Calculated properties

Ca3GaN (space group Pm-3m) / DFT-r2SCAN / plasma frequency: 3.64 eV / RMS Fermi velocity: 4.37 ×10⁵ m/s / ρ·λ: 16.8 ×10⁻¹⁶ Ω m²
PdTeI2 (space group P-1) / r²SCAN + SOC (remark: The undoped crystal's own electrons and holes change the coefficient by 10 μV/K or more up to 10¹⁸ per cm³ at 300 K, up to 10²⁰ at 600 K and up to 10²⁰ at 900 K, and the second set's often at heavier doping and lower temperature too. Those values, of which some even have their sign reversed, hang on the gap, and on giving electrons and holes the same relaxation time. r2SCAN usually makes a gap too narrow. HSE06 gives these bands a gap of 0.49 eV) / thermoelectric power of the undoped crystal along its least conducting principal axis at 300 K: -76 μV/K / thermoelectric power of the undoped crystal along its least conducting principal axis at 600 K: -68 μV/K / thermoelectric power of the undoped crystal along its least conducting principal axis at 900 K: -79 μV/K